With PET-OMat-S (machine-learned potential), we obtain for Sn5Ge4Si3 in Cm a unit cell volume of 669.6 Å³ and a number of atoms in the cell of 24.